Sc3Zr2N4 in R-3m, no. 166; PBEsol; unit cell volume (hexagonal axes) 347.5 Å³; number of formula units Z 3
Pd8Ga6SnGe in R3; PBEsol; unit cell volume (hexagonal axes) 723.1 Å³; number of formula units Z 3
Ce2CdSnO6 in R3, no. 146; r²SCAN; cell volume (hexagonal axes, Z = 3) 450.3 Å³
SnPtS2Se2 in P2/m, no. 10; MACE-MPA-0+D3(BJ) (machine-learned potential); volume of the unit cell 131.9 Å³; number of formula units Z 1
AlN; rSCAN; unit-cell volume (4 atoms) 41.37 Å³
Nb7Ni in Im-3m, no. 229; HSE06; cell volume V 269.9 Å³; number of formula units Z 2; volume per atom 16.87 Å³
Pb2CuReO6 in P-1, no. 2; r²SCAN; unit cell volume 351.2 Å³; number of formula units Z 2
Ti6BP2 in P-62m, no. 189; OFR2; unit cell volume 124.6 Å³; number of formula units Z 1; volume per atom 13.84 Å³
ZrTi2Mo in P4/mmm; LDA; conventional cell volume 67.21 Å³; number of formula units Z 1
Hf2Ru3Ni4 in C2/m, no. 12; PET-OMat-S (machine-learned potential); unit cell volume 257.2 Å³; number of formula units Z 2
MgTiZnGa in Pmmm, no. 47; AM05; unit cell volume 63.06 Å³; number of formula units Z 1
BaHgIn3 in I4mm, no. 107; r²SCAN; cell volume (10 atoms) 294.6 Å³
Ac4Pt3Te in P63/mmc, no. 194; r2SCAN+rVV10; unit cell volume (16 atoms) 509.1 Å³; volume per atom 31.82 Å³
Sr2ZrTiO6 in Fm-3m, no. 225; r²SCAN; unit-cell volume 521.4 Å³; number of atoms in the cell 40
Y2AgSi in Fm-3m, no. 225; MS-PBEl; unit cell volume (Z = 4) 365.2 Å³; volume per atom 22.83 Å³
ZrV2Ga4 in I4/mmm, no. 139; r2SCAN+rVV10; volume of the conventional unit cell (Z = 2) 215.0 Å³
In3GaSb4 in I-42m; PBEsol; unit-cell volume 528.5 Å³; number of atoms in the cell 16; volume per atom 33.03 Å³
Rb3NaI8 in Cm, no. 8; PBEsol; unit cell volume 1121 Å³; number of formula units Z 2; volume per atom 46.69 Å³
ZrV2Se6 in P-31m; rev-vdW-DF2; cell volume (9 atoms) 193.8 Å³
BaSrFe2O6 in P4/mmm, no. 123; r2SCAN+U; conventional cell volume 119.2 Å³; number of formula units Z 1
Ag2CdPbSe2Te2 in Fmm2, no. 42; PET-OMAD-S (machine-learned potential); unit-cell volume (Z = 4) 984.9 Å³
In4GaPAs4 in Cm, no. 8; HSE06; volume of the conventional unit cell 534.5 Å³; number of atoms in the cell 20
cubic perovskite YAlO3 in Pm-3m, no. 221; r²SCAN; cell volume (Z = 1) 49.88 Å³
SrGe in Pnma, no. 62; r²SCAN; unit-cell volume 228.8 Å³; number of atoms in the cell 8
As2S2Te in R3m; r2SCAN+rVV10; cell volume (hexagonal axes) 340.6 Å³; number of formula units Z 3
Sc5AgSeS7 in R3m, no. 160; PET-OMat-S (machine-learned potential); unit-cell volume (hexagonal axes) 953.1 Å³; number of atoms in the cell 42
simple cubic Bi; PBEsol; cell volume 33.43 Å³; number of atoms in the cell 1
BaSrEr2Se3S2 in Cmc21; PBE; conventional cell volume (36 atoms) 1029 Å³; volume per atom 28.57 Å³
ordered NaBr0.5I0.5 in R-3m, no. 166; HSE06; cell volume V (hexagonal axes) 362.7 Å³; number of atoms in the cell 12
Co2BPSe6 in Pmn21, no. 31; r2SCAN+rVV10; conventional cell volume (Z = 2) 359.8 Å³
Li2PbO3 in Cmc21, no. 36; PBEsol; cell volume V (Z = 4) 299.5 Å³
delafossite CuInO2 in R-3m; rev-vdW-DF2; unit cell volume (hexagonal axes) 167.4 Å³; number of atoms in the cell 12